Computed values

Crystal  Space group  Method  Remark  Result
La$_2$Ni$_3$/c-BN(001) interface  -  r2SCAN meta-GGA  -  interfacial energy 2.64 J/m²
Pu(SeO$_3$)$_2$  P2$_1$/c  r2SCAN meta-GGA  without LO-TO splitting  highest phonon wavenumber at q = 0 (without LO–TO splitting) 843 cm⁻¹